Computed values

ZrCoZn (Cmcm, no. 63) | r2SCAN (remark: the magnetic order is undecided) | magnetic moment: 0.00 μB/formula unit
CuBe₁₁Se₁₂ (Fdd2, no. 43) | r²SCANh (remark: the magnetic order is undecided) | total magnetic moment: 1.00 μB/formula unit
FeGeAl (I4mm, no. 107) | r2SCAN (remark: other calculations of this phase find no net moment) | magnetic moment: 1.00 μB per formula unit
Ag₃GeS₃ (R3̄, no. 148) | PBE | magnetic moment: 0.00 μB per formula unit
Sr₁₃Ca₂₇Al₂P₂₈ (P3, no. 143) | LAK | magnetic moment: 0.00 μB/formula unit
Co₃Ni₃Cu (Cm, no. 8) | HSE12s (remark: another spin order may be lower) | total moment μ_tot: 8.85 μB per formula unit
FeRhPd₂ (P4/mmm, no. 123) | PBEsol (remark: another spin order may be lower) | total magnetic moment per formula unit: 4.38 μB
(H₃O)NH₄Ge₂I₆ (R3, no. 146) | r²SCAN+rVV10 | magnetic moment per formula unit: 0.00 μB